Computed values

At the GGA-PBE level, Bi3GaBr3 (space group #221) shows a cell volume V (Z = 1) of 237.6 Å³ and a volume per atom of 33.94 Å³.

According to HSE06+D3, MgIn2Te2Se2 (space group #164) has a volume of the unit cell of 204.8 Å³, a number of atoms in the cell of 7 and a volume per atom of 29.26 Å³.

According to r2SCAN+rVV10, AgInTe2 (space group I-42d) has a unit cell volume (16 atoms) of 535.0 Å³.

At the PET-OMat-S (machine-learned potential) level, Co3Pd2Ni3 (space group #47) shows a cell volume V (Z = 1) of 96.50 Å³ and a volume per atom of 12.06 Å³.

At the PET-OMat-S (machine-learned potential) level, Na2ZnGeTe4 (space group I-4) shows a unit cell volume of 559.8 Å³ and a number of formula units Z of 2.

According to r²SCAN, Cs2SnBrCl3I2 (space group #42) has a cell volume (Z = 4) of 1356 Å³.

According to PBEsol+U, PbTiO3 (space group #160) has a unit cell volume (hexagonal axes) of 184.8 Å³, a number of atoms in the cell of 15 and a volume per atom of 12.32 Å³.

At the PET-OMAD-S (machine-learned potential) level, Zn3N2 (space group #194) shows a unit cell volume (Z = 2) of 115.4 Å³ and a volume per atom of 11.54 Å³.

At the GGA-PBEsol level, Ti2PdRhZn2In2 (space group #115) shows a unit cell volume (Z = 1) of 126.5 Å³.

According to MACE-MPA-0 (machine-learned potential), Sc4Sb3Se (space group Cmmm) has a unit cell volume (Z = 2) of 390.3 Å³.

According to GGA-PBE, Pb3IF5 (space group #63) has a cell volume (36 atoms) of 748.4 Å³.

At the r²SCAN level, SrZn2Al2 (space group #139) shows a cell volume (Z = 2) of 203.3 Å³.

According to AM05, HgCu4 (space group I4/m) has a unit-cell volume of 131.3 Å³ and a number of formula units Z of 2.

At the r²SCAN level, La2Zn4SnGe3 (space group #115) shows a unit cell volume (10 atoms) of 207.9 Å³.

According to r2SCAN+rVV10, PbEu3Te4 (space group #47) has a unit-cell volume of 277.6 Å³ and a number of atoms in the cell of 8.

At the GGA-PBE level, MoB2O6 (space group #80) shows a conventional cell volume of 1006 Å³ and a number of formula units Z of 4.

According to MACE-MPA-0 (machine-learned potential), SrTaNb2O6 (space group #38) has a cell volume V of 264.1 Å³ and a number of atoms in the cell of 20.

At the PET-MAD-S 1.6 (machine-learned potential) level, TiAgAl2 (space group #187) shows a cell volume V (4 atoms) of 65.22 Å³ and a volume per atom of 16.31 Å³.

According to r2SCAN+U, CuCo4O5 (space group C2/m) has a unit cell volume (20 atoms) of 194.0 Å³ and a volume per atom of 9.700 Å³.

At the HISS level, PuSi (space group #62) shows a volume of the conventional unit cell (Z = 4) of 182.5 Å³.

According to LDA, CaWO4 (space group #88) has a unit cell volume of 292.3 Å³, a number of formula units Z of 4 and a volume per atom of 12.18 Å³.

According to r²SCAN, Pd4CuInP (space group #123) has a conventional cell volume (7 atoms) of 106.4 Å³.

According to GGA-PBE, InB2AlN4 (space group #156) has a unit-cell volume of 75.36 Å³ and a number of atoms in the cell of 8.

According to r²SCAN, MgCdB (space group P-3m1) has a volume of the unit cell of 91.50 Å³ and a number of atoms in the cell of 6.